Simulation summary

crystal & symmetry & functional & plasma frequency ω$_p$ [eV] & rms band velocity at the Fermi level [×10⁵ m/s] & product of electrical resistivity ρ and carrier mean free path λ [×10⁻¹⁶ Ω m²] & smallest principal plasma frequency [eV] & maximum plasma frequency [eV] & product of resistivity and electron mean free path along the most favourable axis [×10⁻¹⁶ Ω m²] \\
\hline
Au$_5$Zn$_3$ & Cmmm & r2SCAN & 7.51 & 11.7 & 10.6 & 7.08 & 8.07 & 9.63 \\
Ba$_2$CuO$_4$ & I4/mmm & r2SCAN & 3.10 & 4.02 & 25.1 & 0.79 & 3.76 & 18.1 \\
Li$_4$MgRh$_3$O$_8$ & R$\bar{3}$m & r2SCAN & 0.40 & 1.19 & 414 & 0.03 & 0.49 & 277 \\
EuCu5 & P6/mmm & r2SCAN & 4.89 & 5.28 & 12.2 & 3.81 & 6.54 & 7.38 \\
Co3W(PO4)6 & P1 & r2SCAN+U & 0.23 & 0.43 & 458 & 0.14 & 0.33 & 237 \\
Pd$_3$ZnIn$_3$ & R$\bar{3}$m & r2SCAN & 7.23 & 9.99 & 9.71 & 7.21 & 7.27 & 9.55 \\
Li4AgGe & Cmcm & r2SCAN & 4.28 & 5.87 & 16.8 & 3.22 & 5.08 & 12.6 \\
ScW$_2$Al$_4$ & I4/mmm & r2SCAN & 3.91 & 4.91 & 16.6 & 3.22 & 4.21 & 14.0 \\
P$_2$Te & C2/m & r2SCAN+rVV10 & 4.02 & 6.98 & 23.8 & 1.95 & 5.91 & 12.9 \\
Ba$_6$PdPt$_2$ & P$\bar{3}$1m & r2SCAN+rVV10 & 2.43 & 4.64 & 40.1 & 2.25 & 2.51 & 39.2 \\
Pd$_2$Ag$_2$Bi & C2/m & r2SCAN & 5.55 & 7.76 & 13.1 & 4.35 & 6.66 & 9.57 \\
Ir$_2$CoGa & P4/mmm & r2SCAN & 4.68 & 3.93 & 13.5 & 4.05 & 4.96 & 11.4 \\